CaLaLiS$_{3}$ [C2/m, no. 12], on the lattice of CaYLiS3 / DFT-PBEsol (remark: without LO-TO splitting) / highest optical phonon frequency at Γ: 414 cm⁻¹
CuAu5 [Cmmm] / DFT-PBEsol (remark: without LO-TO splitting) / highest optical phonon frequency at Γ: 158 cm⁻¹